Calculated properties

## SnAl5Pt3Li (P3m1)
DFT (r2SCAN) results
cell volume V (10 atoms): 168.6 Å³
volume per atom: 16.86 Å³

## FeRbOBr2 (Pbcm)
r2SCAN+rVV10 results
cell volume V: 511.4 Å³
number of atoms in the cell: 20

## NiAs-type CrSe (P63/mmc)
DFT (r2SCAN) results
cell volume V: 77.00 Å³
number of atoms in the cell: 4

## CuLi2KO2 (I4/mmm)
DFT (r2SCAN) results
cell volume V (Z = 2): 153.6 Å³

## GdTlS2 (R-3m)
DFT (r2SCAN) results
cell volume V (hexagonal axes, 12 atoms): 321.1 Å³

## CdI2-type magnesium iodide (P-3m1)
DFT (LDA) results
cell volume V: 96.22 Å³
number of formula units Z: 1
volume per atom: 32.07 Å³

## HfTb7S12 (Pnnm)
r2SCAN+rVV10 results
cell volume V (40 atoms): 849.2 Å³

## Fe2ScMoO6 (R3)
r2SCAN+U results
cell volume V (hexagonal axes, 30 atoms): 330.6 Å³

## SnAl3KP4 (P3m1)
r2SCAN+rVV10 results
cell volume V: 418.7 Å³
number of atoms in the cell: 18

## Al4NiRu (R-3m)
SevenNet-l3i5 (machine-learned potential) results
cell volume V (hexagonal axes, Z = 3): 288.1 Å³

## RuNi6Pd2 (Immm)
DFT-PBEsol results
cell volume V: 212.0 Å³
number of atoms in the cell: 18

## lithium hexafluoroniobate (R-3)
DFT (r2SCAN) results
cell volume V (hexagonal axes): 318.7 Å³
number of atoms in the cell: 24
volume per atom: 13.28 Å³

## PbCdSe2 (P3m1)
DFT-PBEsol results
cell volume V (4 atoms): 130.4 Å³
volume per atom: 32.61 Å³

## CuPt-ordered Ga2PAs
GFN1-xTB (tight binding) results
cell volume V (hexagonal axes): 278.3 Å³
number of formula units Z: 3

## Rh4La3Ge4 (Immm)
DFT (r2SCAN) results
cell volume V (Z = 2): 451.7 Å³
volume per atom: 20.53 Å³

## Al2Pt5Y (I4/mmm)
DFT (r2SCAN) results
cell volume V: 252.6 Å³
number of formula units Z: 2